Computed values

Tm4N2S3 in C2/m, monoclinic; r2SCAN shifted to the HSE06 gap; zero-frequency electronic refractive index 2.39; ε∞ 5.71; RI at 589 nm 2.51; Δn (long-wavelength limit) 0.053; Δn(589 nm) 0.069; absorption threshold for vertical transitions at α = 1 μm⁻¹ 3.34 eV
BaYAgTe3 in P21/m, monoclinic; r2SCAN+rVV10 shifted to the HSE06 gap; zero-frequency electronic refractive index 2.75; ε∞ 7.56; RI at 589 nm 3.11; Δn (long-wavelength limit) 0.070; Δn(589 nm) 0.116; absorption threshold for vertical transitions at α = 1 μm⁻¹ 1.84 eV
TiGeO4 in Cmmm, orthorhombic; r2SCAN shifted to the HSE06 gap; zero-frequency electronic refractive index 2.20; ε∞ 4.84; RI at 589 nm 2.27; Δn (long-wavelength limit) 0.158; Δn(589 nm) 0.169; Abbe number 22
KTlSO4 in P21/m; r2SCAN shifted to the HSE06 gap; zero-frequency electronic refractive index 1.69; ε∞ 2.84; RI at 589 nm 1.71; Δn (long-wavelength limit) 0.015; Δn(589 nm) 0.017; Abbe number 41
Fe2InSnO6 in P1, triclinic; r2SCAN+U shifted to the HSE06 gap; zero-frequency electronic refractive index 2.17; ε∞ 4.71; RI at 589 nm 2.31; Δn (long-wavelength limit) 0.045; Δn(589 nm) 0.056; absorption threshold for vertical transitions at α = 1 μm⁻¹ 2.74 eV
Ba2BiInS5 in Cmc21, orthorhombic; r2SCAN+rVV10 shifted to the HSE06 gap; zero-frequency electronic refractive index 2.52; ε∞ 6.36; RI at 589 nm 2.71; Δn (long-wavelength limit) 0.112; Δn(589 nm) 0.152; absorption threshold for vertical transitions at α = 1 μm⁻¹ 2.86 eV
BaSr2In6O12 in P-6; r2SCAN shifted to the HSE06 gap; zero-frequency electronic refractive index 1.99; ε∞ 3.97; RI at 589 nm 2.04; Δn (long-wavelength limit) 0.027; Δn(589 nm) 0.026; Abbe number 28
Na2FeH2F8 in C2/m, monoclinic; r2SCAN+U shifted to the HSE06 gap; zero-frequency electronic refractive index 1.55; ε∞ 2.39; RI at 589 nm 1.58; Δn (long-wavelength limit) 0.117; Δn(589 nm) 0.145; Abbe number 15
Rb3Bi2Cl6F3 in P-3m1, trigonal; r2SCAN+rVV10 shifted to the HSE06 gap; zero-frequency electronic refractive index 1.79; ε∞ 3.20; RI at 589 nm 1.83; Δn (long-wavelength limit) 0.009; Δn(589 nm) 0.009; Abbe number 25
CsLaW2O8 (cesium lanthanum double tungstate) in C2/c, monoclinic; r2SCAN shifted to the HSE06 gap; zero-frequency electronic refractive index 2.06; ε∞ 4.23; RI at 589 nm 2.10; Δn (long-wavelength limit) 0.046; Δn(589 nm) 0.050; Abbe number 32
CsLiCeSe3 in P21/m, monoclinic; r2SCAN+rVV10 shifted to the HSE06 gap; zero-frequency electronic refractive index 2.34; ε∞ 5.46; RI at 589 nm 2.97; Δn (long-wavelength limit) 0.267; Δn(589 nm) 0.844; absorption threshold for vertical transitions at α = 1 μm⁻¹ 2.08 eV
AgBi6O4(PO4)4 in P-1, triclinic; r2SCAN shifted to the HSE06 gap; zero-frequency electronic refractive index 2.09; ε∞ 4.39; RI at 589 nm 2.25; Δn (long-wavelength limit) 0.108; Δn(589 nm) 0.415; absorption threshold for vertical transitions at α = 1 μm⁻¹ 1.95 eV
SrAc2H4S2 in I4/mmm, tetragonal; r2SCAN shifted to the HSE06 gap; zero-frequency electronic refractive index 2.24; ε∞ 5.02; RI at 589 nm 2.34; Δn (long-wavelength limit) 0.015; Δn(589 nm) 0.007; absorption threshold for vertical transitions at α = 1 μm⁻¹ 3.73 eV
Mn2Ti3O8 in C2/m, monoclinic; r2SCAN+U shifted to the HSE06 gap; zero-frequency electronic refractive index 2.21; ε∞ 4.87; RI at 589 nm 2.30; Δn (long-wavelength limit) 0.109; Δn(589 nm) 0.122; Abbe number 17
Ac2NBr3 in Ibam, orthorhombic; r2SCAN+rVV10 shifted to the HSE06 gap; zero-frequency electronic refractive index 2.07; ε∞ 4.28; RI at 589 nm 2.13; Δn (long-wavelength limit) 0.032; Δn(589 nm) 0.036; Abbe number 26
CeTh3O8 in Pm-3m; r2SCAN shifted to the HSE06 gap; zero-frequency electronic refractive index 2.14; ε∞ 4.57; RI at 589 nm 2.21; Abbe number 21; absorption threshold for vertical transitions at α = 1 μm⁻¹ 3.60 eV; calculated absorption edge offset above Eg 0.14 eV
BaPuBr4 in C2/c, monoclinic; r2SCAN+rVV10 shifted to the HSE06 gap; zero-frequency electronic refractive index 2.09; ε∞ 4.38; RI at 589 nm 2.41; Δn (long-wavelength limit) 0.329; Δn(589 nm) 0.970; absorption threshold for vertical transitions at α = 1 μm⁻¹ 1.58 eV
NaCaBr3 in R-3, rhombohedral; r2SCAN+rVV10 shifted to the HSE06 gap; zero-frequency electronic refractive index 1.73; ε∞ 2.99; RI at 589 nm 1.76; Δn (long-wavelength limit) 0.006; Δn(589 nm) 0.007; Abbe number 35
Li2USnCl8 in P-1, triclinic; r2SCAN+U shifted to the HSE06 gap; zero-frequency electronic refractive index 1.79; ε∞ 3.22; RI at 589 nm 1.84; Δn (long-wavelength limit) 0.105; Δn(589 nm) 0.127; Abbe number 22
spinel cadmium indate in Fd-3m, cubic; r2SCAN shifted to the HSE06 gap; zero-frequency electronic refractive index 1.99; ε∞ 3.98; RI at 589 nm 2.08; absorption threshold for vertical transitions at α = 1 μm⁻¹ 2.93 eV; calculated absorption edge offset above Eg 0.41 eV; absorption threshold for vertical transitions at α = 10 μm⁻¹ 3.52 eV
Zn2As2O7 (zinc pyroarsenate) in C2/c, monoclinic; r2SCAN shifted to the HSE06 gap; zero-frequency electronic refractive index 1.78; ε∞ 3.17; RI at 589 nm 1.81; Δn (long-wavelength limit) 0.042; Δn(589 nm) 0.043; Abbe number 44
KNaHfBr6 in P-31c, trigonal; r2SCAN+rVV10 shifted to the HSE06 gap; zero-frequency electronic refractive index 1.80; ε∞ 3.25; RI at 589 nm 1.85; Δn (long-wavelength limit) 0.001; Δn(589 nm) 0.003; Abbe number 23
SrP2O6 (strontium metaphosphate) in P-1, triclinic; r2SCAN shifted to the HSE06 gap; zero-frequency electronic refractive index 1.56; ε∞ 2.45; RI at 589 nm 1.57; Δn (long-wavelength limit) 0.032; Δn(589 nm) 0.033; Abbe number 81; vs expt.: SrP2O6 (amorphous): refractive index 1.5591 (at 546.06 nm, melt-quenched glass)
C9H17NO3 in P21, monoclinic; r2SCAN+rVV10 shifted to the HSE06 gap; zero-frequency electronic refractive index 1.57; ε∞ 2.48; RI at 589 nm 1.59; Δn (long-wavelength limit) 0.041; Δn(589 nm) 0.044; Abbe number 62
MnGaAlO4 in Cmcm; r2SCAN+U shifted to the HSE06 gap; zero-frequency electronic refractive index 1.81; ε∞ 3.28; RI at 589 nm 1.84; Δn (long-wavelength limit) 0.033; Δn(589 nm) 0.031; Abbe number 36
LaAgTe2 in P2/m, monoclinic; r2SCAN+rVV10 shifted to the HSE06 gap; zero-frequency electronic refractive index 2.94; ε∞ 8.62; RI at 589 nm 3.62; Δn (long-wavelength limit) 0.100; Δn(589 nm) 0.199; absorption threshold for vertical transitions at α = 1 μm⁻¹ 1.89 eV
Li3Mn2USe6 in C2/m; r2SCAN shifted to the HSE06 gap; zero-frequency electronic refractive index 2.86; ε∞ 8.20; RI at 589 nm 2.39; Δn (long-wavelength limit) 0.258; Δn(589 nm) 0.120; absorption threshold for vertical transitions at α = 1 μm⁻¹ 1.32 eV
PbAl2S4 in Cccm; r2SCAN shifted to the HSE06 gap with spin–orbit coupling; zero-frequency electronic refractive index 2.46; ε∞ 6.05; RI at 589 nm 2.65; Δn (long-wavelength limit) 0.115; Δn(589 nm) 0.180; Abbe number 9.2
Ag2CdPdCl6 in P1, triclinic; r2SCAN+rVV10 shifted to the HSE06 gap; zero-frequency electronic refractive index 2.11; ε∞ 4.45; RI at 589 nm 2.30; Δn (long-wavelength limit) 0.329; Δn(589 nm) 0.525; absorption threshold for vertical transitions at α = 1 μm⁻¹ 2.49 eV
AcMgOsO6 in P312, trigonal; r2SCAN shifted to the HSE06 gap; zero-frequency electronic refractive index 2.87; ε∞ 8.26; Δn (long-wavelength limit) 0.574; Δn(589 nm) 1.575; absorption threshold for vertical transitions at α = 1 μm⁻¹ 1.31 eV
Sr17Ta10S42 in P1, triclinic; r2SCAN+rVV10 shifted to the HSE06 gap; zero-frequency electronic refractive index 2.38; ε∞ 5.65; RI at 589 nm 2.56; Δn (long-wavelength limit) 0.034; Δn(589 nm) 0.048; absorption threshold for vertical transitions at α = 1 μm⁻¹ 2.74 eV
InIrF6 in C2/m, monoclinic; r2SCAN+rVV10 shifted to the HSE06 gap; zero-frequency electronic refractive index 1.67; ε∞ 2.78; RI at 589 nm 1.69; Δn (long-wavelength limit) 0.145; Δn(589 nm) 0.166; Abbe number 35